crystal; space group; theory; plasma energy [eV]; rms Fermi velocity ⟨v_F²⟩^(1/2) [×10⁵ m/s]; ρ·λ [×10⁻¹⁶ Ω m²]; minimum plasma frequency [eV]; Drude plasma energy (maximum over directions) [eV]; ρ × λ (best axis) [×10⁻¹⁶ Ω m²]
SrC8; P6/mmm; DFT (r2SCAN); 5.14; 7.32; 14.9; 1.67; 6.19; 10.6
Sc₃Rh₂In₄; P6̄; DFT (r2SCAN); 2.51; 3.28; 26.8; 1.92; 3.41; 13.8
Zr₂VNi₄As₄; Pm; DFT (r2SCAN); 1.46; 1.89; 45.9; 1.11; 1.73; 35.6
Zr3Rh2In3; P-62m; DFT (r2SCAN); 3.51; 5.15; 21.5; 2.51; 4.92; 12.1
CaRh₂Al₉; P6/mmm; DFT (r2SCAN); 3.65; 8.52; 32.8; 3.36; 4.19; 26.7
BaCoSn3; I4mm; DFT (r2SCAN); 2.35; 3.59; 34.8; 2.03; 2.88; 24.9
Hf3Pd2Zn7; R-3m; DFT (r2SCAN); 3.97; 4.29; 14.1; 3.80; 4.29; 12.4
Ir₄Zn; I4/m; DFT (r2SCAN); 3.35; 3.54; 16.9; 3.27; 3.51; 15.3
BaAsSe3; Pna21; r2SCAN+rVV10; 1.59; 3.49; 75.1; 0.35; 2.68; 27.1
V₄WCr₃; Pmmm; DFT (r2SCAN); 5.56; 4.20; 7.41; 4.64; 6.52; 5.32
Ba2Co2Ge2N; P-1; DFT (r2SCAN); 1.89; 2.81; 42.0; 1.14; 2.33; 29.5
YPtSi; Pnma; DFT (r2SCAN); 4.03; 5.36; 17.1; 3.32; 5.06; 10.7